First-principles data

Calculations on Ga3IO8 (Cmmm) with G₀W₀@r2SCAN (with r2SCAN's spin-orbit coupling added) yield a theoretical min. direct gap (G0W0, incl. SOC) of 2.37 eV and a theoretical difference between the direct and fundamental band gaps (G0W0+SOC) of 0.00 eV.
With G₀W₀@r2SCAN (with r2SCAN's spin-orbit coupling added), we obtain for double perovskite Ba2YSbO6 (Fm-3m) a theoretical min. direct gap (G0W0, incl. SOC) of 6.35 eV and a theoretical difference between the direct and fundamental band gaps (G0W0+SOC) of 0.00 eV.
With G₀W₀@r2SCAN, we obtain for AlSiCN (P3m1) a theoretical min. direct gap (G0W0, incl. SOC) of 5.83 eV and a theoretical difference between the direct and fundamental band gaps (G0W0+SOC) of 0.91 eV.
With G₀W₀@r2SCAN (with r2SCAN's spin-orbit coupling added), we obtain for Bi2O3 (R-3c) a theoretical min. direct gap (G0W0, incl. SOC) of 3.57 eV and a theoretical difference between the direct and fundamental band gaps (G0W0+SOC) of 0.51 eV.